{"compound": "CuReF6", "space_group": "Cc, no. 9", "method": "r²SCAN", "nearest neighbours (Re–F) [Å]": 1.91, "nearest neighbours (Cu–F) [Å]": 1.93}
{"compound": "U3Pt4Ga2", "space_group": "C2/m", "method": "r²SCAN", "nearest neighbours (Pt–Ga) [Å]": 2.53, "nearest neighbours (U–Pt) [Å]": 2.94}
{"compound": "Ce2AuP3", "space_group": "Pnma", "method": "r²SCAN", "nearest neighbours (P–P) [Å]": 2.18, "nearest neighbours (Au–P) [Å]": 2.46, "nearest neighbours (Ce–P) [Å]": 2.90}
{"compound": "Li4Cu3Mn(PO4)4", "space_group": "Pm", "method": "r2SCAN+U", "nearest neighbours (P–O) [Å]": 1.52, "nearest neighbours (Cu–O) [Å]": 1.93, "nearest neighbours (Li–O) [Å]": 2.06, "nearest neighbours (Mn–O) [Å]": 2.10}
{"compound": "V4FeNi5", "space_group": "P4/mmm", "method": "r²SCAN", "nearest neighbours (Fe–Fe) [Å]": 2.50, "nearest neighbours (Ni–Ni) [Å]": 2.50, "nearest neighbours (V–V) [Å]": 2.50}
{"compound": "NaBa3NbO6", "space_group": "R-3c", "method": "r²SCAN", "nearest neighbours (Nb–O) [Å]": 2.02, "nearest neighbours (Na–O) [Å]": 2.45, "nearest neighbours (Ba–O) [Å]": 2.70}
{"compound": "Ni2PtAl3", "space_group": "P-3m1, no. 164", "method": "r²SCAN", "nearest neighbours (Ni–Al) [Å]": 2.44, "nearest neighbours (Pt–Al) [Å]": 2.55}
{"compound": "CaLaPdCu", "space_group": "Amm2", "method": "r²SCAN", "nearest neighbours (Pd–Cu) [Å]": 2.71, "nearest neighbours (La–Cu) [Å]": 3.05, "nearest neighbours (Ca–Cu) [Å]": 3.08}
{"compound": "C2H3N5O2", "space_group": "P212121, no. 19", "method": "r2SCAN+rVV10", "nearest neighbours (H–N) [Å]": 1.04, "nearest neighbours (C–H) [Å]": 1.08, "nearest neighbours (O–N) [Å]": 1.24, "nearest neighbours (C–N) [Å]": 1.31, "nearest neighbours (N–N) [Å]": 1.33}
{"compound": "NaPm(SO4)2", "space_group": "P21/m, no. 11", "method": "r²SCAN", "nearest neighbours (S–O) [Å]": 1.45, "nearest neighbours (Na–O) [Å]": 2.35, "nearest neighbours (Pm–O) [Å]": 2.35}
{"compound": "CdMnIn4S8", "space_group": "P-4, no. 81", "method": "r2SCAN+rVV10", "nearest neighbours (Mn–S) [Å]": 2.42, "nearest neighbours (In–S) [Å]": 2.47, "nearest neighbours (Cd–S) [Å]": 2.53}
{"compound": "PuCl6", "space_group": "R-3, no. 148", "method": "r2SCAN+rVV10", "nearest neighbours (Pu–Cl) [Å]": 2.45}